Calculations on cubic Ga4As3Bi (P-43m, No. 215) with DFT-r2SCAN yield a lowest optical phonon at the zone centre (negative if imaginary) of 58.78 cm⁻¹, a mean linear thermal expansion coefficient at 300 K of 6.980 10⁻⁶/K, a mean Grüneisen parameter at 300 K of 0.835, a heat capacity at constant pressure at 300 K of 189.04 J/(mol K) and an entropy at 298.15 K of 282.72 J/(mol K).